Within HSE06 + spin-orbit coupling, In0.4375Ga0.5625Sb/In0.0625Al0.9375Sb on In0.3125Al0.6875Sb(001) is found to have a CBO (In0.0625Al0.9375Sb − In0.4375Ga0.5625Sb) of 0.714 eV, a VBO (In0.4375Ga0.5625Sb − In0.0625Al0.9375Sb) of 0.388 eV, a calculated band gap of In0.4375Ga0.5625Sb of 0.244 eV and a calculated band gap of In0.0625Al0.9375Sb of 1.346 eV. Within a dielectric-dependent hybrid + spin-orbit coupling, BaTi0.5Zr0.5O3/K0.5Na0.5Ta0.75Nb0.25O3, strained to La0.5Y0.5ScO3 (001) (remark: this method failed a lab check: barrier for electrons) is found to have a CBO (K0.5Na0.5Ta0.75Nb0.25O3 − BaTi0.5Zr0.5O3) of -0.670 eV. In0.5625Al0.4375As0.375P0.625/CdS0.5Se0.5 on InP(110) was studied in HSE06 + spin-orbit coupling (remark: this method failed a lab check: barrier for electrons), where its CBO (CdS0.5Se0.5 − In0.5625Al0.4375As0.375P0.625) equals -0.545 eV. Within HSE06 + spin-orbit coupling, In0.25Ga0.75Sb/In0.75Al0.25As0.6875Sb0.3125 on InP0.75Sb0.25(110) is found to have a CBO (In0.75Al0.25As0.6875Sb0.3125 − In0.25Ga0.75Sb) of -0.417 eV, a VBO (In0.25Ga0.75Sb − In0.75Al0.25As0.6875Sb0.3125) of 0.505 eV and a calculated band gap of In0.75Al0.25As0.6875Sb0.3125 of 0.566 eV. Within a dielectric-dependent hybrid + spin-orbit coupling, Bi0.5La0.5ScO3/SrHfO3, strained to KTa0.25Sb0.75O3 (001) (remark: this method failed a lab check: barrier for electrons) is found to have a CBO (SrHfO3 − Bi0.5La0.5ScO3) of 1.130 eV. Within a dielectric-dependent hybrid + spin-orbit coupling, K0.5Na0.5Nb0.75Sb0.25O3/CaSnO3, strained to BiAl0.25Sc0.75O3 (001) (remark: this method failed a lab check: barrier for electrons) is found to have a CBO (CaSnO3 − K0.5Na0.5Nb0.75Sb0.25O3) of 0.962 eV. Within HSE06 + spin-orbit coupling, AlN/GaN, strained to AlN (0001) is found to have a CBO (GaN − AlN) of -1.416 eV, a calculated band gap of AlN of 5.636 eV and a calculated band gap of GaN of 3.325 eV. Experiment gives the interface of AlN with GaN a conduction band offset of 2 eV (AlN's edge is the higher). GaSb/InAs on AlP0.125Sb0.875(001) was studied in HSE06 + spin-orbit coupling, where its CBO (InAs − GaSb) equals -0.906 eV, its VBO (GaSb − InAs) equals 0.598 eV, its calculated band gap of GaSb equals 0.612 eV and its calculated band gap of InAs equals 0.304 eV. As measured, the interface of GaSb with InAs has a conduction band offset of 0.92 eV (in size) and a valence band offset of 0.51 eV (GaSb's edge is the higher, (100) face, derived from measured 0.150 eV band overlap, superlattice optical absorption). Within HSE06 + spin-orbit coupling, Ga0.875Al0.125As/GaAs, strained to AlAs (001) is found to have a CBO (GaAs − Ga0.875Al0.125As) of -0.0610 eV, a VBO (Ga0.875Al0.125As − GaAs) of -0.0770 eV, a calculated band gap of Ga0.875Al0.125As of 1.41 eV and a calculated band gap of GaAs of 1.27 eV. Within a dielectric-dependent hybrid + spin-orbit coupling, β-Al0.25In0.25Ga1.5O3/β-Al1.5In0.25Ga0.25O3 on β-Ga2O3(−201) is found to have a CBO (β-Al1.5In0.25Ga0.25O3 − β-Al0.25In0.25Ga1.5O3) of 0.889 eV, a calculated band gap of β-Al0.25In0.25Ga1.5O3 of 5.05 eV and a calculated band gap of β-Al1.5In0.25Ga0.25O3 of 6.25 eV. Within HSE06 + spin-orbit coupling, Al0.5In0.5As/AlSb0.3125As0.6875, strained to InP (001) is found to have a CBO (AlSb0.3125As0.6875 − Al0.5In0.5As) of 0.274 eV, a VBO (Al0.5In0.5As − AlSb0.3125As0.6875) of -0.180 eV, a calculated band gap of Al0.5In0.5As of 1.429 eV and a calculated band gap of AlSb0.3125As0.6875 of 1.523 eV. Cd0.1875Mg0.8125S0.3125Te0.6875/GaSb, strained to GaSb (110) was studied in HSE06 + spin-orbit coupling (remark: this method failed a lab check: barrier for electrons), where its CBO (GaSb − Cd0.1875Mg0.8125S0.3125Te0.6875) equals -0.332 eV. Within HSE06 + spin-orbit coupling, GaAs/GaAs0.4375P0.1875Sb0.375, strained to GaAs (001) is found to have a CBO (GaAs0.4375P0.1875Sb0.375 − GaAs) of 0.206 eV, a VBO (GaAs − GaAs0.4375P0.1875Sb0.375) of -0.473 eV, a calculated band gap of GaAs of 1.304 eV and a calculated band gap of GaAs0.4375P0.1875Sb0.375 of 1.038 eV. Within HSE06 + spin-orbit coupling, ZnSe/Mg0.8125Zn0.1875S, strained to GaAs (001) is found to have a CBO (Mg0.8125Zn0.1875S − ZnSe) of 0.439 eV, a VBO (ZnSe − Mg0.8125Zn0.1875S) of 1.402 eV, a calculated band gap of ZnSe of 2.318 eV and a calculated band gap of Mg0.8125Zn0.1875S of 4.159 eV. Within HSE06 + spin-orbit coupling, Zn0.75Mg0.25O/ZnO, strained to Zn0.75Mg0.25O (0001) is found to have a CBO (ZnO − Zn0.75Mg0.25O) of -0.362 eV, a calculated band gap of Zn0.75Mg0.25O of 3.04 eV and a calculated band gap of ZnO of 2.47 eV. KNbO3/BaTiO3, strained to PbHfO3 (001) was studied in a dielectric-dependent hybrid + spin-orbit coupling (remark: this method failed a lab check: barrier for electrons), where its CBO (BaTiO3 − KNbO3) equals 0.299 eV. Within HSE06 + spin-orbit coupling, MgTe/CdTe, strained to CdTe (001) is found to have a CBO (CdTe − MgTe) of -1.006 eV, a VBO (MgTe − CdTe) of -0.663 eV, a calculated band gap of MgTe of 2.935 eV and a calculated band gap of CdTe of 1.266 eV. Within HSE06 + spin-orbit coupling, Al0.75Ga0.25As0.25Sb0.75/AlSb, strained to GaSb (001) is found to have a CBO (AlSb − Al0.75Ga0.25As0.25Sb0.75) of 0.108 eV, a VBO (Al0.75Ga0.25As0.25Sb0.75 − AlSb) of 0.035 eV, a calculated band gap of Al0.75Ga0.25As0.25Sb0.75 of 1.313 eV and a calculated band gap of AlSb of 1.456 eV. Within a dielectric-dependent hybrid + spin-orbit coupling, β-Al0.5Ga1.5O3/β-AlIn0.25Ga0.75O3 on β-Ga2O3(−201) is found to have a CBO (β-AlIn0.25Ga0.75O3 − β-Al0.5Ga1.5O3) of 0.313 eV, a calculated band gap of β-Al0.5Ga1.5O3 of 5.41 eV and a calculated band gap of β-AlIn0.25Ga0.75O3 of 5.75 eV. Within HSE06 + spin-orbit coupling, Mg0.6875Zn0.3125Se/ZnTe0.4375Se0.5625, strained to InP (001) is found to have a CBO (ZnTe0.4375Se0.5625 − Mg0.6875Zn0.3125Se) of -0.020 eV, a VBO (Mg0.6875Zn0.3125Se − ZnTe0.4375Se0.5625) of -1.090 eV, a calculated band gap of Mg0.6875Zn0.3125Se of 2.995 eV and a calculated band gap of ZnTe0.4375Se0.5625 of 1.885 eV. GaP0.5625As0.4375/AlP0.25As0.75, strained to GaP0.5625As0.4375 (001) was studied in HSE06 + spin-orbit coupling, where its CBO (AlP0.25As0.75 − GaP0.5625As0.4375) equals -0.537 eV, its VBO (GaP0.5625As0.4375 − AlP0.25As0.75) equals 0.374 eV, its calculated band gap of GaP0.5625As0.4375 equals 2.023 eV and its calculated band gap of AlP0.25As0.75 equals 1.860 eV. Within HSE06 + spin-orbit coupling, Ga0.125Al0.875As/Ga0.625Al0.375As, strained to AlAs (001) is found to have a CBO (Ga0.625Al0.375As − Ga0.125Al0.875As) of 0.108 eV, a VBO (Ga0.125Al0.875As − Ga0.625Al0.375As) of -0.304 eV, a calculated band gap of Ga0.125Al0.875As of 1.983 eV and a calculated band gap of Ga0.625Al0.375As of 1.786 eV. Within HSE06 + spin-orbit coupling, Al0.75In0.25P/GaAs, strained to GaAs (110) is found to have a CBO (GaAs − Al0.75In0.25P) of -0.005 eV, a VBO (Al0.75In0.25P − GaAs) of -0.845 eV, a calculated band gap of Al0.75In0.25P of 2.154 eV and a calculated band gap of GaAs of 1.304 eV. LaScO3/KSb0.75Ta0.25O3, strained to KSbO3 (001) was studied in a dielectric-dependent hybrid + spin-orbit coupling (remark: this method failed a lab check: barrier for electrons), where its CBO (KSb0.75Ta0.25O3 − LaScO3) equals -3.800 eV.